First-principles data

Formula  Space group  System  Theory  Remark  Result
NaH3N3C3O3Cl  R3m, no. 160  -  r2SCAN  -  ρ 1.651 g/cm3; avg. NN distance rNN 1.283 Å; length of lattice vector a 8.060 Å; c 10.05 Å; mean bond length between the Na site and its 3 nearest neighbours 2.203 Å
Ba2CuInO3S  P4/nmm  -  PBEsol  -  50th-percentile optical transition energy 5.843 eV
ordered AuBr1.5Cl0.5  Pm, no. 6  -  rVV10  -  min. optical phonon freq. at Γ (imag. as negative) 19.50 cm^-1
Fe2Pd8Te  C2/m, no. 12  -  r2SCAN+SOC  -  spin magnetization μ₀M 0.58 T
hafnium silicate (101) covered by CuAu(101)  -  -  r2SCAN+rVV10  this method failed a lab check: a work of adhesion's change between two substrates  ideal work of separation 0.99 J m-2; work of adhesion (limited to the metal's work of cohesion) 0.99 J m-2; Young–Dupré contact angle 107 deg
BaPtAs2  P2/m, no. 10  -  r2SCAN+rVV10  -  N(EF) 0.11 per eV per atom
YbPuGe2O7  C2, no. 5  -  r2SCAN+U  -  Yb-projected spin moment magnitude from a calculation with spin-orbit coupling 0.62 Bohr magnetons; Pu-projected spin moment magnitude from a calculation with spin-orbit coupling 4.03 Bohr magnetons; net spin magnetic moment including spin–orbit interaction 3.95 μB per formula unit
ZnTe  -  zinc-site nickel (Ni_Zn), at the allowed chemical potentials that minimize its formation energy  r2SCAN+rVV10 with HSE06 band edges  -  E_f(q = +2, EF = E_VBM) 1.55 eV; E_f(q = +1, EF = E_VBM) 0.86 eV; E_f(q = 0, EF = E_VBM) 0.63 eV; E_f(q = -1, EF = E_VBM) 1.76 eV; E_f(q = -2, EF = E_VBM) 3.93 eV
KGd(CO3)F2  Fddd  -  r2SCAN  -  electron band mass 25.00 m_0
1L lead iodide on an indium(101) electrode  -  -  r2SCAN+rVV10 with HSE06 band edges  this method failed a lab check: a barrier's change between two contacts, against spectra  p-type Schottky barrier 2.835 eV
Li2Cu5Si4O14  P-1, no. 2  -  r2SCAN and HSE06  -  static dielectric constant 7.2
TaSi2  P3212, no. 153  tantalum-site sodium (Na_Ta), 1 of 9 replaced  HSE06  -  energy of substitution 4.35 eV
Ba2LaTaO6  P21/c, no. 14  antisite barium on the lanthanum sublattice (Ba_La)  r2SCAN with HSE06 band edges  further charges may be stable  unpaired electron count at charge +1 0.00; unpaired electron count at charge 0 1; unpaired electron count at charge -1 0.00
CoTi2Te4  C2/m, no. 12  -  r2SCAN  -  N(EF) 0.54 per eV per atom
ZnGaAlGeN4  P21  -  r2SCAN  -  calculated energy gap 2.64 eV
LiBa2CuSb2  P-6m2, no. 187  -  PBEsol  -  bulk modulus K 41 GPa
tetragonal CdZnTe2(100) [zincblende (110)] covered by cubic zinc selenide (110)  -  -  r2SCAN+rVV10  -  ideal work of separation 0.169 J m-2; minimum distance across the interface d_min 3.58 Å; dipole-induced potential shift at the interface -0.0342 eV
Mo3RuCN  Imm2, no. 44  under uniaxial strain of +0.5% in the [100] direction  r2SCAN  doubtful: the average over energy may be far from the value at the Fermi level itself, and can even change the other way  electronic density of states near the Fermi level (within about 0.2 eV) 0.646 states/eV per atom
Ba3Pt2Ga4  C2/m, no. 12  -  r2SCAN  -  DOS at the Fermi level (SOC included) 0.54 per eV per atom
Mn3SiS2F6  C2, no. 5  T = 300 K  r2SCAN+U  -  median mean free path of heat-carrying phonons 4.6 nm; median velocity of the phonons responsible for heat conduction 2.3 km/s; κ-weighted median phonon relaxation time 2.3 ps
FeOCl-type TiNI  -  -  r2SCAN+rVV10  -  phonon contribution to the Helmholtz free energy (T = 50 K) 53 meV per atom; phonon contribution to the Helmholtz free energy (T = 100 K) 49 meV per atom; phonon contribution to the Helmholtz free energy (T = 200 K) 34 meV per atom; phonon contribution to the Helmholtz free energy (T = 298 K) 10 meV per atom; phonon contribution to the Helmholtz free energy (T = 600 K) -102 meV per atom; phonon contribution to the Helmholtz free energy (T = 1000 K) -306 meV per atom
AgCdInS3  Cm  In on Cd's site  HSE06  -  E(1+/0) - E_VBM 1.23 eV; E_CBM - E(1+/0) 0.02 eV
RhCuGe  P4/nmm  -  r2SCAN  -  unscreened free-electron (Drude) plasma energy 4.02 eV; minimum unscreened plasma energy over polarizations 3.31 eV; lowest-energy plasmon 18.34 eV; solar absorptance at zero transmittance 44 %; daylight transmittance of a 10 nm film 15 %; spectral width of the hyperbolic regime 0.00 eV
CsAgSe  Cmcm, no. 63  -  r2SCAN+rVV10  -  electric field gradient Vzz at Cs 4.85 ×10²¹ V/m²; EFG asymmetry parameter η at the Cs site 0.56; absolute value of the nuclear quadrupole coupling constant of cesium 0.403 MHz; highest nuclear quadrupole resonance frequency of cesium 0.083 MHz; electric field gradient Vzz at Ag -19.8 ×10²¹ V/m²; EFG asymmetry parameter η at the Ag site 0.18
Sb4O4(SO4)(OH)2  Pca21  -  r2SCAN with HSE06 band edges  -  p-type pinning energy E_pin(p) − E_VBM 1.39 eV; n-type pinning energy below the conduction band minimum 2.24 eV
ordered Ge0.375Si0.625  R3m, no. 160  +1.6% axial strain along [0001] at fixed cross-section  PET-OMAD-S (machine-learned potential)  -  strain energy per atom 2.499 meV per atom; axial stress under uniaxial loading (tensile positive) 2.395 GPa
BeSnF4  P21/m, no. 11  -  r2SCAN+rVV10  -  hole DOS effective mass 6.7 m_0; effective valence band density of states (300 K) 4.3e+20 per cm³; energy separation ΔE to the next valence band 0.00 eV
Rb2LiLaCl6  Fm-3m  -  r2SCAN+rVV10  -  NN Li–Cl separation 2.51 Å; NN La–Cl separation 2.75 Å; NN Rb–Cl separation 3.72 Å
TiNb4Rh5  P4/mmm, no. 123  -  r2SCAN  -  average Ti Bader charge 1.46 e; average Nb Bader charge 1.03 e; average Rh Bader charge -1.12 e
SrEu2NpO6  C2/m, no. 12  -  r2SCAN+U  -  electric field gradient Vzz at Sr 10.7 ×10²¹ V/m²; EFG asymmetry parameter η at the Sr site 0.73; absolute value of the nuclear quadrupole coupling constant of strontium 79.0 MHz; highest nuclear quadrupole resonance frequency of strontium 12.6 MHz
γ-Li3VO4  -  T = 300 K  r2SCAN  -  cubic-to-harmonic force ratio in percent at classical thermal displacements 17; percent of heat-carrying phonon scattering due to four-phonon processes 7; percentage of lattice thermal conductivity from wave-like tunnelling 5
ZrCo2In  Fm-3m, no. 225  -  OFR2  -  E_form -0.31 eV per atom